DFT results

crystal, space group, system, method, result
ordered Ba0.5Ca0.5As, No. 187, -, r2SCAN+rVV10, volume per atom 31.1 Å^3/atom
Cr3Si-type Nb3Al, -, -, DFT-r2SCAN, absorption cross section per unit volume of a small sphere in water from 400 to 700 nm 11 μm²/μm³; absorption cross section per unit volume of a small sphere in water from 700 to 1350 nm 4.5 μm²/μm³
RhInSn, No. 139, -, DFT-r2SCAN, "plasma frequency ωp 5.20 eV; vF,rms 6.39 ×10⁵ m/s; ρλ 12.7 ×10⁻¹⁶ Ω m²; minimum unscreened plasma frequency 4.06 eV; ħω_p (max) 5.69 eV; resistivity–mean free path product along the best axis 10.9 ×10⁻¹⁶ Ω m²"
Ca3CuSn3, No. 12, -, DFT-r2SCAN, g(EF) 0.26 per eV per atom
CsBaSb, P4/nmm, -, DFT-HSE06, calculated direct band gap 1.58 eV; calculated SOC-corrected band gap 1.47 eV
Ag7Sb, No. 225, -, DFT-r2SCAN, absorption cross section per unit volume of a small sphere in water from 400 to 700 nm 22 μm²/μm³; absorption cross section per unit volume of a small sphere in water from 700 to 1350 nm 2.0 μm²/μm³
SrCo(SeO4)2, R-3, at 300 K, r2SCAN+U, lattice thermal conductivity along the a axis within a single 100 nm grain 1.4 W/m·K; grain-interior phonon thermal conductivity parallel to b at 100 nm grain size 1.4 W/m·K; intragrain lattice thermal conductivity along c for a grain size of 100 nm 1.1 W/m·K
Sr5Rh14B10, No. 69, (111)-oriented surface, DFT-r2SCAN, surface energy per unit area 1.69 J/m^2